| formula | symmetry | case | functional | remark | result |
|---|---|---|---|---|---|
| Cs2Pt2NiSe4 | Fmmm | neutral Ni vacancy, 36-atom cell | DFT-r2SCAN | - | average nearest-neighbor outward relaxation at the defect site 0.084 Å; maximum host-atom displacement Δr_max 0.086 Å |
| monoclinic Ag₂Ga₂Te₃S | C2 | - | r2SCAN and r2SCAN+rVV10 | signs depend on the cell's orientation | electronic contribution to the electro-optic coefficient r63 -3.61 pm/V; electronic contribution to the electro-optic coefficient r12 3.40 pm/V; electronic contribution to the electro-optic coefficient r52 -3.62 pm/V; electronic contribution to the electro-optic coefficient r41 -3.61 pm/V; electronic contribution to the electro-optic coefficient r43 -3.22 pm/V; electronic contribution to the electro-optic coefficient r32 -3.19 pm/V |
| orthorhombic Y₆AgGa₅ | Cmmm | - | DFT-r2SCAN | - | L* 81; CIE 1976 a* coordinate 1; colour coordinate b* 1; CIELAB chroma C* 1 |
| a-C₉₅H₅ (3.457 g/cm3) | - | - | r2SCAN+rVV10 | a learned potential made the glass; the glass is under strong stress | pressure (p) 31.3 GPa |